Computed values

Task: estimate the r2SCAN+rVV10 result for Pm-3m LuMg(111) on P42/mnm MgTa2O6(101).
Answer: minimum interfacial distance 2.01 angstrom and interfacial dipole energy -0.72 eV

Task: estimate the r2SCAN+rVV10 result for ThRh$_3$(111) grown on hexagonal Si$_3$N$_4$(10$\bar{1}$0).
Answer: minimum interfacial distance 2.10 angstrom and interfacial dipole energy -1.65 eV

Task: estimate the r2SCAN+rVV10 result for MnSb(10$\bar{1}$1) grown on PbClF(001).
Answer: minimum interfacial distance 2.39 angstrom and interfacial dipole energy -1.03 eV

Q: What does r2SCAN+rVV10 give for Mo(100) grown on Mg$_2$SiO$_4$(010)?
A: The minimum interfacial distance is 2.12 angstrom and the interfacial dipole energy is 1.10 eV.

Q: What does r2SCAN+rVV10 give for FePt(001) grown on CaWO$_4$(001)?
A: The minimum interfacial distance is 2.01 angstrom and the interfacial dipole energy is 0.545 eV.

Task: estimate the r2SCAN+rVV10 result for V$_3$B$_2$(201) grown on YScO$_3$(001).
Answer: minimum interfacial distance 1.98 angstrom and interfacial dipole energy 1.90 eV

Q: What does r2SCAN+rVV10 give for Ni$_3$Se$_2$(01$\bar{1}$2) grown on cubic BN(110)?
A: The minimum interfacial distance is 3.06 angstrom and the interfacial dipole energy is 0.0217 eV.

Q: What does r2SCAN+rVV10 give for Ir(111) grown on GaBO$_3$(10$\bar{1}$4)?
A: The minimum interfacial distance is 2.12 angstrom and the interfacial dipole energy is 0.164 eV.

Task: estimate the r2SCAN+rVV10 result for PdTe$_2$(0001) grown on BAs(110).
Answer: minimum interfacial distance 2.32 angstrom and interfacial dipole energy -0.111 eV

Q: What does r2SCAN+rVV10 give for Sm$_2$O$_2$Se(01$\bar{1}$1) grown on Cu$_3$VSe$_4$(100)?
A: The minimum interfacial distance is 2.43 angstrom.

Task: estimate the r2SCAN+rVV10 result for Pnma Ni2Si(001) on R3m GeTe(11-20).
Answer: minimum interfacial distance 2.29 angstrom and interfacial dipole energy -0.23 eV

Task: estimate the r2SCAN+rVV10 result for Pd(100) grown on hexagonal Si$_3$N$_4$(10$\bar{1}$0).
Answer: minimum interfacial distance 2.04 angstrom and interfacial dipole energy -1.31 eV

Task: estimate the r2SCAN+rVV10 result for P4/mbm Mo3B2(201) on Fm-3m GeTe(110).
Answer: minimum interfacial distance 2.53 angstrom and interfacial dipole energy 0.0436 eV

Task: estimate the r2SCAN+rVV10 result for CoPt(001) grown on SiSe$_2$(010).
Answer: minimum interfacial distance 2.26 angstrom and interfacial dipole energy -0.684 eV

Task: estimate the r2SCAN+rVV10 result for Cu(110) grown on La$_2$Hf$_2$O$_7$(110).
Answer: minimum interfacial distance 1.91 angstrom and interfacial dipole energy 1.59 eV

Q: What does r2SCAN+rVV10 give for LaB$_6$(111) grown on BaF$_2$(111)?
A: The minimum interfacial distance is 1.59 angstrom and the interfacial dipole energy is 1.03 eV.

Task: estimate the r2SCAN+rVV10 result for Ti$_4$O$_5$(001) grown on BaZrO$_3$(100).
Answer: minimum interfacial distance 2.03 angstrom and interfacial dipole energy -0.414 eV

Q: What does r2SCAN+rVV10 give for P63/mmc Ti3Al(10-10) on P-3m1 MgI2(0001)?
A: The minimum interfacial distance is 2.89 angstrom and the interfacial dipole energy is 0.666 eV.